Calculated properties

CoPt₁₂In₃ [P4/mmm]; DFT-r2SCAN; states at the Fermi level per eV per atom of its element (Co 3d): 0.62; states at the Fermi level per eV per atom of its element (Pt 5d): 0.86; states at the Fermi level per eV per atom of its element (In 5s): 0.14; states at the Fermi level per eV per atom of its element (In 5p): 0.10
Sr₂Mg₂Zn [C2/c]; DFT-r2SCAN; states at the Fermi level per eV per atom of its element (Sr 4d): 0.99; states at the Fermi level per eV per atom of its element (Zn 3d): 0.005
Nb₅Ir₄Zn [P4/mmm]; DFT-r2SCAN; states at the Fermi level per eV per atom of its element (Nb 4d): 1.00; states at the Fermi level per eV per atom of its element (Ir 5d): 0.43; states at the Fermi level per eV per atom of its element (Zn 3d): 0.021
Zr₃Fe₂Pd [P4/mmm]; DFT-r2SCAN; states at the Fermi level per eV per atom of its element (Zr 4d): 0.47; states at the Fermi level per eV per atom of its element (Fe 3d): 0.65; states at the Fermi level per eV per atom of its element (Pd 4d): 0.16
Pd₈Cu₃Au₈ [P1̄]; DFT-r2SCAN; states at the Fermi level per eV per atom of its element (Pd 4d): 0.44; states at the Fermi level per eV per atom of its element (Cu 3d): 0.095; states at the Fermi level per eV per atom of its element (Au 5d): 0.097
Hg2PuF4 [C2/m]; r²SCAN+U; states at the Fermi level per eV per atom of its element (Hg 5d): 0.006; states at the Fermi level per eV per atom of its element (Pu 6d): 0.007; states at the Fermi level per eV per atom of its element (Pu 5f): 3.88; states at the Fermi level per eV per atom of its element (F 2p): 0.035
Hf₂ZnAl₃ [P6₃/mmc]; DFT-r2SCAN; states at the Fermi level per eV per atom of its element (Hf 5d): 1.07; states at the Fermi level per eV per atom of its element (Zn 3d): 0.016; states at the Fermi level per eV per atom of its element (Al 3p): 0.10
MgCuSn₂P₄ [I4̄]; DFT-r2SCAN; states at the Fermi level per eV per atom of its element (Cu 3d): 0.62; states at the Fermi level per eV per atom of its element (Sn 5s): 0.011; states at the Fermi level per eV per atom of its element (Sn 5p): 0.081; states at the Fermi level per eV per atom of its element (P 3p): 0.63
Ca₈RhPd₂ [Cm]; DFT-r2SCAN; states at the Fermi level per eV per atom of its element (Ca 3d): 0.41; states at the Fermi level per eV per atom of its element (Rh 4d): 0.22; states at the Fermi level per eV per atom of its element (Pd 4d): 0.067
LaRhPdGe₂ [P4/nmm]; DFT-r2SCAN; states at the Fermi level per eV per atom of its element (La 5d): 0.72; states at the Fermi level per eV per atom of its element (La 4f): 0.080; states at the Fermi level per eV per atom of its element (Rh 4d): 0.46; states at the Fermi level per eV per atom of its element (Pd 4d): 0.35; states at the Fermi level per eV per atom of its element (Ge 4s): 0.037; states at the Fermi level per eV per atom of its element (Ge 4p): 0.49
Ca₂HfRuO₆ [P2₁/c]; DFT-r2SCAN; states at the Fermi level per eV per atom of its element (Ca 3d): 0.007; states at the Fermi level per eV per atom of its element (Hf 5d): 0.023; states at the Fermi level per eV per atom of its element (Ru 4d): 0.53; states at the Fermi level per eV per atom of its element (O 2p): 0.039
YTi4Ir5 [P4/mmm]; DFT-r2SCAN; states at the Fermi level per eV per atom of its element (Y 4d): 0.25; states at the Fermi level per eV per atom of its element (Ti 3d): 1.02; states at the Fermi level per eV per atom of its element (Ir 5d): 0.62
La₂Cu₄AgGa₃ [P4̄m2]; DFT-r2SCAN; states at the Fermi level per eV per atom of its element (La 5d): 0.97; states at the Fermi level per eV per atom of its element (La 4f): 0.085; states at the Fermi level per eV per atom of its element (Cu 3d): 0.14; states at the Fermi level per eV per atom of its element (Ag 4d): 0.074; states at the Fermi level per eV per atom of its element (Ga 4s): 0.039; states at the Fermi level per eV per atom of its element (Ga 4p): 0.73
V₁₂PtSi₃ [Pmmm]; DFT-r2SCAN; states at the Fermi level per eV per atom of its element (V 3d): 1.09; states at the Fermi level per eV per atom of its element (Pt 5d): 0.20; states at the Fermi level per eV per atom of its element (Si 3p): 0.16
BaCaPtGa [Amm2]; DFT-r2SCAN; states at the Fermi level per eV per atom of its element (Ba 5d): 0.55; states at the Fermi level per eV per atom of its element (Ca 3d): 0.31; states at the Fermi level per eV per atom of its element (Pt 5d): 0.21; states at the Fermi level per eV per atom of its element (Ga 4s): 0.032; states at the Fermi level per eV per atom of its element (Ga 4p): 0.81
EuBrCl₂ [Pm]; r²SCAN+rVV10; states at the Fermi level per eV per atom of its element (Eu 5d): 0.039; states at the Fermi level per eV per atom of its element (Eu 4f): 1.20; states at the Fermi level per eV per atom of its element (Br 4p): 0.56; states at the Fermi level per eV per atom of its element (Cl 3p): 0.26
Sr₂Al₃Si₄ [Cmce]; DFT-r2SCAN; states at the Fermi level per eV per atom of its element (Sr 4d): 0.22; states at the Fermi level per eV per atom of its element (Al 3p): 0.091; states at the Fermi level per eV per atom of its element (Si 3p): 0.49
K₂U₂HfS₆ [C2/m]; r²SCAN+rVV10; states at the Fermi level per eV per atom of its element (U 6d): 0.022; states at the Fermi level per eV per atom of its element (U 5f): 0.34; states at the Fermi level per eV per atom of its element (Hf 5d): 0.023; states at the Fermi level per eV per atom of its element (S 3p): 0.014
BaZnGa [C2/m]; DFT-r2SCAN; states at the Fermi level per eV per atom of its element (Ba 5d): 0.75; states at the Fermi level per eV per atom of its element (Zn 3d): 0.011; states at the Fermi level per eV per atom of its element (Ga 4s): 0.036; states at the Fermi level per eV per atom of its element (Ga 4p): 0.51
LaPtAlGe₂ [I4mm]; DFT-r2SCAN; states at the Fermi level per eV per atom of its element (La 5d): 0.33; states at the Fermi level per eV per atom of its element (La 4f): 0.13; states at the Fermi level per eV per atom of its element (Pt 5d): 0.26; states at the Fermi level per eV per atom of its element (Al 3p): 0.27; states at the Fermi level per eV per atom of its element (Ge 4s): 0.076; states at the Fermi level per eV per atom of its element (Ge 4p): 0.31
Sc₂Sn₃ [Fdd2]; DFT-r2SCAN; states at the Fermi level per eV per atom of its element (Sc 3d): 0.68; states at the Fermi level per eV per atom of its element (Sn 5s): 0.043; states at the Fermi level per eV per atom of its element (Sn 5p): 0.30
GaSn₂ [R3̄m]; DFT-r2SCAN; states at the Fermi level per eV per atom of its element (Ga 4s): 0.078; states at the Fermi level per eV per atom of its element (Ga 4p): 0.34; states at the Fermi level per eV per atom of its element (Sn 5s): 0.066; states at the Fermi level per eV per atom of its element (Sn 5p): 0.36
Y2Ru2In [Immm]; DFT-r2SCAN; states at the Fermi level per eV per atom of its element (Y 4d): 0.48; states at the Fermi level per eV per atom of its element (Ru 4d): 0.81; states at the Fermi level per eV per atom of its element (In 5s): 0.042; states at the Fermi level per eV per atom of its element (In 5p): 0.38
W₅Mo₄ [C2/m]; DFT-r2SCAN; states at the Fermi level per eV per atom of its element (W 5d): 0.36; states at the Fermi level per eV per atom of its element (Mo 4d): 0.43
Ni₄IrPt₅ [P4/mmm]; DFT-r2SCAN; states at the Fermi level per eV per atom of its element (Ni 3d): 1.22; states at the Fermi level per eV per atom of its element (Ir 5d): 1.74; states at the Fermi level per eV per atom of its element (Pt 5d): 0.70
OsGe₂ [C2/m]; DFT-r2SCAN; states at the Fermi level per eV per atom of its element (Os 5d): 0.14; states at the Fermi level per eV per atom of its element (Ge 4s): 0.012; states at the Fermi level per eV per atom of its element (Ge 4p): 0.050
ζ′-Ag₂Ga; DFT-r2SCAN; states at the Fermi level per eV per atom of its element (Ag 4d): 0.073; states at the Fermi level per eV per atom of its element (Ga 4s): 0.10; states at the Fermi level per eV per atom of its element (Ga 4p): 0.50
Nb11W5 [Pm-3m]; DFT-r2SCAN; states at the Fermi level per eV per atom of its element (Nb 4d): 0.89; states at the Fermi level per eV per atom of its element (W 5d): 0.79
HfIn₂ [Cmmm]; DFT-r2SCAN; states at the Fermi level per eV per atom of its element (Hf 5d): 0.59; states at the Fermi level per eV per atom of its element (In 5s): 0.038; states at the Fermi level per eV per atom of its element (In 5p): 0.13
BaMgGaGe₂ [I4̄m2]; DFT-r2SCAN; states at the Fermi level per eV per atom of its element (Ba 5d): 0.35; states at the Fermi level per eV per atom of its element (Ga 4s): 0.099; states at the Fermi level per eV per atom of its element (Ga 4p): 0.25; states at the Fermi level per eV per atom of its element (Ge 4s): 0.068; states at the Fermi level per eV per atom of its element (Ge 4p): 0.52
NiPd14Ga [Amm2]; DFT-r2SCAN; states at the Fermi level per eV per atom of its element (Ni 3d): 0.66; states at the Fermi level per eV per atom of its element (Pd 4d): 1.09; states at the Fermi level per eV per atom of its element (Ga 4s): 0.11; states at the Fermi level per eV per atom of its element (Ga 4p): 0.19
MnRhGe [P6̄2m]; DFT-r2SCAN; states at the Fermi level per eV per atom of its element (Mn 3d): 0.21; states at the Fermi level per eV per atom of its element (Rh 4d): 0.32; states at the Fermi level per eV per atom of its element (Ge 4s): 0.031; states at the Fermi level per eV per atom of its element (Ge 4p): 0.18